Simulation summary

SrAuSi3 in I4mm / r2SCAN / highest phonon energy 45 meV
Co2 Ga7 Mg3 in No. 15 / PBEsol / highest phonon energy 38 meV
B2 WMo / PBEsol + spin-orbit coupling / highest phonon energy 33 meV
epsilon-Fe2N-type tungsten semicarbide / r2SCAN / highest phonon energy 92 meV
Ta5Al3C in P63/mcm / PBEsol + spin-orbit coupling / highest phonon energy 90 meV
ε-Cu3Sn in Pmmn / r2SCAN / highest phonon energy 28 meV
D022 VNi3 in I4/mmm / r2SCAN / highest phonon energy 37 meV
La1 Sn1 in No. 63 / r2SCAN / highest phonon energy 18 meV
Ca1 Ge1 in No. 63 / r2SCAN / highest phonon energy 28 meV